| Crystal | Symmetry | Functional | Cell volume [Å³] | Number of formula units Z |
|---|---|---|---|---|
| MgAs2O6 | P42/mnm | DFT (PBEsol) | 171.9 | 2 |